First-principles data

Within r²SCAN, CHfNZr (space group Pmm2, #25) is found to have a unit cell volume of 98.34 Å³ and a number of atoms in the cell of 8.
Zr(CN2)2 (space group Pbcn) was studied in r²SCAN+D4, where its unit cell volume (28 atoms) equals 429.5 Å³.
CdHg₂S₄Zn (space group I4̄, #82) was studied in PBEsol+D3(BJ), where its unit cell volume equals 366.4 Å³ and its number of formula units Z equals 2.
Within r²SCAN+rVV10, AgAlRb₂Sb₂ (space group Ibam, #72) is found to have a unit cell volume (Z = 4) of 822.2 Å³.
CN (space group Pnnm, #58) was studied in HSE, where its unit cell volume equals 48.63 Å³ and its number of formula units Z equals 4.
KS₈Sb₅ (space group Pc, #7) was studied in LAK (remark: it relaxed far from the starting structure), where its unit cell volume equals 1629 Å³ and its number of formula units Z equals 4.
Within SevenNet-l3i5 (machine-learned potential), NaO₃Sb (space group Cmcm, #63) is found to have a unit cell volume of 476.8 Å³ and a number of formula units Z of 8.
Within GGA-PBE, NbTiMo2 (space group Fm-3m) is found to have a unit cell volume (Z = 4) of 263.0 Å³ and a volume per atom of 16.44 Å³.
CMo₂ (space group P3̄m1, #164) was studied in GGA-PBEsol, where its unit cell volume (Z = 1) equals 36.79 Å³.
Al₁₂Mg₁₆Ti (space group I4̄3m, #217) was studied in r²SCAN, where its unit cell volume (Z = 2) equals 1123 Å³.
Within vdW-DF, Ca₂MgNSb (space group P4/mmm, #123) is found to have a unit cell volume (5 atoms) of 108.8 Å³.
Within HSE, BaScSi (space group P4/nmm, #129) is found to have a unit cell volume of 174.6 Å³ and a number of formula units Z of 2.